DFT results

formula & symmetry & functional & remark & result \\
\hline
Ba2BiAlO6 & Fm-3m & DFT (r2SCAN) & - & cell volume V (Z = 4) 536.8 Å³; volume per atom 13.42 Å³ \\
SiYZn & I4$_1$md, #109 & DFT-LDA & - & cell volume V (12 atoms) 222.2 Å³ \\
KCN & Pmmn & r2SCAN+D3 & - & unit cell volume 132.3 Å³; number of formula units Z 2 \\
BIr$_2$O$_5$ & C2/c, #15 & DFT (PBEsol) & - & cell volume V (Z = 4) 307.5 Å³ \\
B$_2$BaSe$_6$Sn & R$\bar{3}$, #148 & r2SCAN+rVV10 & - & unit cell volume (hexagonal axes, Z = 3) 831.6 Å³; volume per atom 27.72 Å³ \\
Al$_4$CdSe$_8$Zn & C2, #5 & DFT (r2SCAN) & - & cell volume 702.2 Å³; number of formula units Z 2 \\
CuP$_2$RuTi$_2$ & P$\bar{4}$m2, #115 & r2SCAN+rVV10 & - & unit cell volume 80.70 Å³; number of formula units Z 1 \\
Ag$_4$Ca$_3$Sr & P4/mmm, #123 & DFT (PBEsol) & - & conventional cell volume (8 atoms) 201.8 Å³ \\
AsIn$_4$NP$_2$ & R3m, #160 & GFN1-xTB (tight binding) & - & volume of the conventional unit cell (hexagonal axes, Z = 3) 586.9 Å³ \\
AlAsInSb & R3m, #160 & PET-OMat-S (machine-learned potential) & - & unit cell volume (hexagonal axes) 716.6 Å³; number of formula units Z 6 \\
Co$_5$Fe$_8$Ni$_3$ & P2/m, #10 & MACE-MPA-0 (machine-learned potential) & doubtful: it relaxed to a cell whose proportions differ from the given one's by over 8% & cell volume (16 atoms) 187.1 Å³; volume per atom 11.69 Å³ \\
Co$_4$Fe$_3$ & R$\bar{3}$m, #166 & DFT-LDA & - & conventional cell volume (hexagonal axes, Z = 3) 201.3 Å³ \\
AlGaNP & R3m, #160 & DFT (r2SCAN) & - & unit cell volume (hexagonal axes, Z = 3) 181.6 Å³ \\
Ba$_2$O$_8$SnTi$_2$ & C2/m, #12 & LC-ωPBE & - & unit cell volume 387.7 Å³; number of atoms in the cell 26 \\
BaBi$_3$ & C2/m, #12 & r2SCAN+rVV10 & - & volume of the conventional unit cell 595.8 Å³; number of formula units Z 4 \\
LaAg2Al2 & I4/mmm & SG4 & - & unit-cell volume (Z = 2) 208.8 Å³ \\